DFT results

NiSO4 (Cmcm)
functional: r²SCAN+U
V_zz(Ni): -3.75 ×10²¹ V/m²
EFG asymmetry parameter η at the Ni site: 0.10
magnitude of e²qQ/h at the Ni site: 14.7 MHz
highest nuclear quadrupole resonance frequency of nickel: 7.35 MHz
V_zz(S): 1.07 ×10²¹ V/m²
EFG asymmetry parameter η at the S site: 0.84